First-principles data

Calculations on S3SeSnSr3 in Cm, monoclinic with r2SCAN yield a unit-cell volume of 453.0 Å³, a number of atoms in the cell of 16 and a volume per atom of 28.31 Å³.
With r2SCAN, we obtain for MgZr2 in I4/mmm, tetragonal a unit-cell volume (Z = 2) of 139.5 Å³ and a volume per atom of 23.25 Å³.
Calculations on Pb2CdSe3 in Immm with HSE06 yield a volume of the unit cell of 327.3 Å³, a number of atoms in the cell of 12 and a volume per atom of 27.27 Å³.
Calculations on F4MnO2Ti in P1, triclinic with r²SCAN+U yield a unit-cell volume (8 atoms) of 93.52 Å³.
With r²SCAN+U, we obtain for FeLaO6SrTc in P4/mmm, tetragonal a volume of the conventional unit cell of 247.2 Å³ and a number of formula units Z of 2.
With r2SCAN, we obtain for KMnS2 in I-4m2, tetragonal (remark: not the ground state) a unit cell volume of 185.5 Å³ and a number of atoms in the cell of 8.
Calculations on AlLi2Tl in Fm-3m, cubic with vdW-DF2 yield a volume of the unit cell of 330.4 Å³, a number of atoms in the cell of 16 and a volume per atom of 20.65 Å³.
With r²SCAN+rVV10, we obtain for Se4Y3 in R-3m, rhombohedral a cell volume (hexagonal axes) of 564.2 Å³ and a number of atoms in the cell of 21.
Calculations on KVCl3 in P-1 with r²SCAN+rVV10 yield a volume of the unit cell (10 atoms) of 240.5 Å³ and a volume per atom of 24.05 Å³.
With r2SCAN, we obtain for InPdY2 in P4/mmm, tetragonal a conventional cell volume (4 atoms) of 96.16 Å³.
With PET-OMat-S+D3(BJ) (machine-learned potential), we obtain for As2Se5 in Fdd2, orthorhombic a volume of the conventional unit cell of 1946 Å³, a number of formula units Z of 8 and a volume per atom of 34.75 Å³.
With r2SCAN, we obtain for ZrZnBi in P4/nmm a unit cell volume (Z = 2) of 137.8 Å³ and a volume per atom of 22.96 Å³.
Calculations on Ba4Zn3 in I4/mmm, tetragonal with r²SCAN+rVV10 yield a unit cell volume (Z = 2) of 541.7 Å³ and a volume per atom of 38.69 Å³.
Calculations on Li2HgSnSSe3 in Cm with PBEsol yield a volume of the conventional unit cell (Z = 2) of 395.9 Å³.
With r2SCAN, we obtain for Ni3Sb4Th3 in I-43d, cubic a cell volume of 889.2 Å³ and a number of atoms in the cell of 40.
With r2SCAN, we obtain for Bi5Li11Ti in Cm, monoclinic a unit cell volume (34 atoms) of 740.2 Å³.
Calculations on B2 AlSc with optB86b-vdW yield a volume of the unit cell (2 atoms) of 37.92 Å³ and a volume per atom of 18.96 Å³.
Calculations on HgS2Sn in R-3m, rhombohedral with MACE-MPA-0 (machine-learned potential) yield a unit cell volume (hexagonal axes, Z = 3) of 332.1 Å³.
With r²SCAN+U, we obtain for AlCo2InO6 in C2/m, monoclinic a unit cell volume of 208.8 Å³, a number of atoms in the cell of 20 and a volume per atom of 10.44 Å³.
Calculations on MnRe3 in P63/mmc, hexagonal with r2SCAN yield a volume of the conventional unit cell of 113.2 Å³ and a number of formula units Z of 2.
With r2SCAN, we obtain for Ir2La3Si3 in Cmcm, orthorhombic a unit cell volume of 717.1 Å³ and a number of formula units Z of 4.
Calculations on Al2SSe2 in I41md, tetragonal with PBEsol yield a volume of the conventional unit cell (20 atoms) of 536.6 Å³ and a volume per atom of 26.83 Å³.
With HSE06, we obtain for Mg2Pd3Pt in Cmmm, orthorhombic a cell volume V (Z = 2) of 185.8 Å³ and a volume per atom of 15.48 Å³.
With LDA, we obtain for KLaO6Ti2 in P4/mmm, tetragonal a unit cell volume of 115.0 Å³, a number of formula units Z of 1 and a volume per atom of 11.50 Å³.
Calculations on MgSSeZn in Cm, monoclinic with PBEsol yield a conventional cell volume of 539.8 Å³ and a number of formula units Z of 6.
Calculations on Ge3SSeTe in I4mm, tetragonal with PET-OMat-S (machine-learned potential) yield a unit-cell volume (Z = 2) of 290.6 Å³.
Calculations on HfZr7Si8 in Cm with PBEsol yield a cell volume of 551.3 Å³, a number of formula units Z of 2 and a volume per atom of 17.23 Å³.
Calculations on RbAl(SeO4)2 in C2/m with r2SCAN yield a unit-cell volume of 383.8 Å³ and a number of formula units Z of 2.
With vdW-DF3-opt2, we obtain for PdS4Zr2 in Pm, monoclinic a unit-cell volume of 143.6 Å³, a number of formula units Z of 1 and a volume per atom of 20.52 Å³.
Calculations on Ag2SnTe4Zn in I-4, tetragonal with LDA yield a volume of the conventional unit cell (16 atoms) of 489.6 Å³.
Calculations on Ge2Sn in Imm2, orthorhombic with vdW-DF3-opt1 yield a conventional cell volume of 315.7 Å³ and a number of atoms in the cell of 12.
With LDA, we obtain for calcite-type BO3Sc in R-3c, rhombohedral a unit cell volume (hexagonal axes, 30 atoms) of 289.9 Å³.